Computed values

At the r2SCAN level, Cs2RbRuF6 (Fm-3m) shows a Cs 5p orbital occupancy per atom of 5.9, a mean energy of the filled cesium 5p states measured from the valence band edge of -8.71 eV, a Rb 4p orbital occupancy per atom of 6.0, a mean energy of the filled rubidium 4p states measured from the valence band edge of -10.83 eV, a Ru 4d orbital occupancy per atom of 6.0 and a mean energy of the filled ruthenium 4d states measured from the valence band edge of -2.31 eV.
At the r2SCAN+rVV10 level, CaLa2SnN (P4/mmm) shows a Sn 5p orbital occupancy per atom of 3.3, an occupied Sn 5p band centre relative to E_F of -2.05 eV, a N 2p orbital occupancy per atom of 4.1 and an occupied N 2p band centre relative to E_F of -3.24 eV.
According to r2SCAN+rVV10, Zr2Te3 (C2/c) has a Zr 4d orbital occupancy per atom of 3.1, an occupied Zr 4d band centre relative to E_F of -2.98 eV, a Te 5s orbital occupancy per atom of 1.7, an occupied Te 5s band centre relative to E_F of -12.03 eV, a Te 5p orbital occupancy per atom of 4.4 and an occupied Te 5p band centre relative to E_F of -3.70 eV.
At the r2SCAN+rVV10 level, Tl2InUS4 (P2/m) shows a U 6d orbital occupancy per atom of 2.1, a U 5f orbital occupancy per atom of 3.1, an occupied U 5f band centre relative to E_F of -0.68 eV, a S 3p orbital occupancy per atom of 4.5 and an occupied S 3p band centre relative to E_F of -3.74 eV.
According to r2SCAN+U, Ba2CuZnCr2F14 (C2/c) has a Cr 3d orbital occupancy per atom of 3.9, a mean energy of the filled chromium 3d states measured from the valence band edge of -2.03 eV, a F 2p orbital occupancy per atom of 5.7 and a mean energy of the filled fluorine 2p states measured from the valence band edge of -3.61 eV.
At the r2SCAN level, CuAgGa (P4/nmm) shows a Ga 4p orbital occupancy per atom of 2.6 and an occupied Ga 4p band centre relative to E_F of -4.13 eV.
At the r2SCAN level, Nb3O8 (Pmma) shows a Nb 4d orbital occupancy per atom of 2.4, an occupied Nb 4d band centre relative to E_F of -3.68 eV, an O 2p orbital occupancy per atom of 4.8 and an occupied O 2p band centre relative to E_F of -2.34 eV.
According to r2SCAN, Sc2NiGe2 (P4/mbm) has a Ge 4p orbital occupancy per atom of 3.2 and an occupied Ge 4p band centre relative to E_F of -3.29 eV.
According to r2SCAN+rVV10, Rb2MgHgI6 (P1) has a Rb 4p orbital occupancy per atom of 6.0, a mean energy of the filled rubidium 4p states measured from the valence band edge of -10.27 eV, a Hg 5d orbital occupancy per atom of 10, a mean energy of the filled mercury 5d states measured from the valence band edge of -6.27 eV, an I 5p orbital occupancy per atom of 5.6 and a mean energy of the filled iodine 5p states measured from the valence band edge of -1.43 eV.
According to r2SCAN, LaFe2Al10 (Cmcm) has a La 5d orbital occupancy per atom of 2.6, an occupied La 5d band centre relative to E_F of -2.80 eV, a La 4f orbital occupancy per atom of 0.2, an occupied La 4f band centre relative to E_F of -1.47 eV, a Fe 3d orbital occupancy per atom of 7.1 and an occupied Fe 3d band centre relative to E_F of -1.77 eV.
At the r2SCAN+rVV10 level, CsCoTiSe3 (P21/m) shows a Se 4p orbital occupancy per atom of 4.8 and a mean energy of the filled selenium 4p states measured from the valence band edge of -3.28 eV.
At the r2SCAN level, PrCr2Al20 (Fd-3m) shows a Pr 5d orbital occupancy per atom of 2.8, an occupied Pr 5d band centre relative to E_F of -3.07 eV, a Cr 3d orbital occupancy per atom of 5.6, an occupied Cr 3d band centre relative to E_F of -2.26 eV, an Al 3p orbital occupancy per atom of 2.1 and an occupied Al 3p band centre relative to E_F of -4.36 eV.